DFT (r2SCAN) gives ordered Hf0.25Ti0.75Ru (No. 47) a states at the Fermi level of 0.23 per eV per atom.

r2SCAN+rVV10 gives Sn4SbAsTe2 (P2/m) a states at the Fermi level of 0.56 per eV per atom.

r2SCAN+rVV10 predicts that La2Pt2Te (No. 127) has a states at the Fermi level of 0.30 per eV per atom.

DFT (r2SCAN) gives AgMn2S4 (No. 227) a states at the Fermi level of 0.37 per eV per atom.